DFT results

r2SCAN with HSE06 band edges run on RhGa on CdSe(0001) (remark: this method failed its lab check) finished: electron barrier = 0.29 eV, hole barrier = 1.12 eV
r2SCAN+U+rVV10 run on NiHfCl6 (P-31c) finished: distance to the next valence band of its spin = 0.00 eV
r2SCAN with HSE06 band edges run on Ba4Zr3O10 (I4/mmm), native O interstitial, at the defect's most favorable μ limit (remark: further charges may be stable) finished: formation energy with Fermi level in mid gap = 1.38 eV
r²SCAN run on monoclinic hafnium oxide (P21/c), Hf-site vacancy next to an O-site vacancy (remark: the host may rearrange around v_Hf–v_O(0)) finished: transition level above valence band (0/-2) = 0.83 eV